Calculated properties

Task: estimate the r2SCAN meta-GGA result for Ca3ZnAl3Sn2 (space group P-62m).
Answer: hull distance 50 meV/atom, cohesive energy 3.24 eV per atom, D(EF) 0.35 per eV per atom, γ_band 7.29 mJ/(mol K²), ρ 4.00 g/cm3 and ΔEf with SOC -0.458 eV per atom